formula, space group, functional, result
SnCN₂, #166, r2SCAN+rVV10, "conventional cell volume (hexagonal axes, 12 atoms) 191.5 Å³"
Cd4SeS2Te, Pm, PBE, conventional cell volume 234.4 Å³; number of formula units Z 1
CoFeHfB₂, #119, r²SCAN, conventional cell volume 103.1 Å³; number of formula units Z 2
Os₂O₃F₇, #14, r2SCAN+rVV10, conventional cell volume (Z = 4) 621.6 Å³; volume per atom 12.95 Å³
Ag4Au8Si, Pmm2, r²SCAN, conventional cell volume (13 atoms) 236.9 Å³
Au₂O₃, #43, HSE06, conventional cell volume 531.7 Å³; number of atoms in the cell 40
Al₂PAs, #160, rSCAN, conventional cell volume (hexagonal axes) 259.2 Å³; number of atoms in the cell 12; volume per atom 21.60 Å³
CaMg2Ga2N4, Cm, PBEsol, conventional cell volume 224.3 Å³; number of formula units Z 2
Pd₉AlMn₂, #164, PBEsol, conventional cell volume (Z = 1) 171.0 Å³
FeMn₂, #164, r²SCAN, conventional cell volume 236.9 Å³; number of formula units Z 6; volume per atom 13.16 Å³
BaInSnH, P3m1, HSE06, conventional cell volume 106.8 Å³; number of formula units Z 1
Cr3Si-type RhNb₃, -, LDA, conventional cell volume (Z = 2) 130.1 Å³
BaSi, #63, PET-OMat-S (machine-learned potential), conventional cell volume 255.9 Å³; number of formula units Z 4; volume per atom 31.98 Å³
Nb₄MnTe₄, #72, r2SCAN+rVV10, conventional cell volume (36 atoms) 949.3 Å³; volume per atom 26.37 Å³
AlPt₂Ca₂, #15, r²SCAN, conventional cell volume 426.4 Å³; number of formula units Z 4
rock salt SrS, -, r2SCAN+D4, conventional cell volume (8 atoms) 218.8 Å³
CsCl-type InLa, -, r²SCAN, conventional cell volume 61.94 Å³; number of atoms in the cell 2; volume per atom 30.97 Å³
Ca2IrO4, I4/mmm, LAK, conventional cell volume 183.7 Å³; number of atoms in the cell 14
Ni₃HfB₄, #176, PBE, conventional cell volume (Z = 2) 150.1 Å³
W2GeSi3, P4/mmm, PET-OMAD-S (machine-learned potential), conventional cell volume 165.1 Å³; number of formula units Z 2; volume per atom 13.76 Å³
Hf₃TiS₅Se₃, #156, r2SCAN+rVV10, conventional cell volume (12 atoms) 275.9 Å³
Al4Zr3C6, R-3m, PET-OMAD-S (machine-learned potential), conventional cell volume (hexagonal axes) 468.5 Å³; number of atoms in the cell 39
FeInB₂O₆, #148, r²SCAN, conventional cell volume (hexagonal axes) 291.6 Å³; number of formula units Z 3; volume per atom 9.720 Å³
TiF4, C2/c, r2SCAN+rVV10, conventional cell volume 254.8 Å³; number of atoms in the cell 20